Computed values

Crystal & Space group & Functional & Remark & Result \\
\hline
Ir2TiSi & Cmcm & r2SCAN & - & volume of the conventional unit cell 226.7 Å³; number of formula units Z 4; volume per atom 14.17 Å³ \\
Ce2Zr2O7 & Fd-3m & r2SCAN & - & volume of the conventional unit cell (88 atoms) 1242 Å³; volume per atom 14.11 Å³ \\
MgZn3O4 & P-43m & PET-MAD-S 1.6+D3(BJ) (machine-learned potential) & - & volume of the conventional unit cell 93.44 Å³; number of atoms in the cell 8; volume per atom 11.68 Å³ \\
Mg14AlGa & Amm2 & PBEsol & - & volume of the conventional unit cell (32 atoms) 687.8 Å³; volume per atom 21.49 Å³ \\
Mg2ScPN4 & Pmn21 & r2SCAN & - & volume of the conventional unit cell 187.2 Å³; number of atoms in the cell 16; volume per atom 11.70 Å³ \\
Co2IrSn & I4/mmm & r2SCAN & - & volume of the conventional unit cell 223.8 Å³; number of formula units Z 4; volume per atom 13.99 Å³ \\
MoReS2Te2 & P-6m2 & PBE+D3(BJ) & - & volume of the conventional unit cell (Z = 1) 124.7 Å³ \\
La8SnSb5 & I-4 & r²SCAN+rVV10 & - & volume of the conventional unit cell 913.6 Å³; number of formula units Z 2 \\
BeMnCl4 & I-4 & r²SCAN+U+rVV10 & - & volume of the conventional unit cell (12 atoms) 281.6 Å³; volume per atom 23.47 Å³ \\
TaMoN2 & P-3m1 & MACE-MPA-0 (machine-learned potential) & - & volume of the conventional unit cell (Z = 1) 42.09 Å³; volume per atom 10.52 Å³ \\
LaAu4Zn3 & P4/mmm & r2SCAN & - & volume of the conventional unit cell 159.4 Å³; number of atoms in the cell 8; volume per atom 19.92 Å³ \\
MoRh2Cu & I4/mmm & PBEsol & doubtful: it relaxed to a cell whose proportions differ from the given one's by over 8% & volume of the conventional unit cell 107.2 Å³; number of atoms in the cell 8 \\
La4Ni2Cu5 & P2/m & r2SCAN & - & volume of the conventional unit cell (Z = 1) 232.2 Å³ \\
Sr3Ag3Au & C2/m & r2SCAN & - & volume of the conventional unit cell 811.7 Å³; number of atoms in the cell 28 \\
WVO4 & Pc & PET-OMat-S (machine-learned potential) & doubtful & volume of the conventional unit cell (Z = 2) 138.3 Å³; volume per atom 11.52 Å³ \\
alpha-TiPd & - & PET-OMat (a learned potential that was trained on PBE), at its own relaxed structure and not DFT's & - & volume of the conventional unit cell 62.80 Å³; number of formula units Z 2; volume per atom 15.70 Å³ \\
InSbS3Se & P1 & PBEsol & doubtful: it relaxed to a cell whose proportions differ from the given one's by over 8% & volume of the conventional unit cell 167.1 Å³; number of atoms in the cell 6 \\
CuSn4 & Ccce & r²SCAN+D3(BJ)+SOC & - & volume of the conventional unit cell 468.3 Å³; number of atoms in the cell 20 \\
Hf2ZrTiN4 & P-6m2 & PET-MAD-S 1.6 (machine-learned potential) & - & volume of the conventional unit cell (8 atoms) 89.17 Å³ \\
Ac2AgSbSe5 & Pnma & r²SCAN+rVV10 & - & volume of the conventional unit cell (36 atoms) 987.5 Å³ \\
Sn2TeS2 & C2/m & rVV10 & - & volume of the conventional unit cell (Z = 4) 544.9 Å³ \\
In2AlGaSe3Te & Pm & r²SCAN+D3(BJ) & - & volume of the conventional unit cell 228.5 Å³; number of atoms in the cell 8 \\
YCo3O6 & C2/m & r²SCAN+U & - & volume of the conventional unit cell 215.6 Å³; number of formula units Z 2; volume per atom 10.78 Å³ \\
Mg2Ir3PdSn4 & P-4m2 & r2SCAN & - & volume of the conventional unit cell (10 atoms) 204.5 Å³ \\
CaPdAl2Ge & I4mm & PBEsol & - & volume of the conventional unit cell 186.9 Å³; number of formula units Z 2 \\
Ca2Y2HfSi3O13 & P21/m & r2SCAN & - & volume of the conventional unit cell (42 atoms) 499.0 Å³ \\
CdHg3S3Te & Pmn21 & Stillinger-Weber (force field) & - & volume of the conventional unit cell (16 atoms) 432.0 Å³ \\
ThC12 & Fm-3m & AM05 & - & volume of the conventional unit cell 374.8 Å³; number of atoms in the cell 52 \\
FePd3 & I4/mmm & r2SCAN & - & volume of the conventional unit cell 115.1 Å³; number of atoms in the cell 8 \\
Ca3SSe2 & P-6m2 & PET-OMat-S+D3(BJ) (machine-learned potential) & - & volume of the conventional unit cell 294.6 Å³; number of formula units Z 2 \\
Sc2Mg2Hf & I4/mmm & r2SCAN & - & volume of the conventional unit cell 231.9 Å³; number of atoms in the cell 10 \\
SrEuO2 & R-3m & r2SCAN & - & volume of the conventional unit cell (hexagonal axes) 199.9 Å³; number of formula units Z 3 \\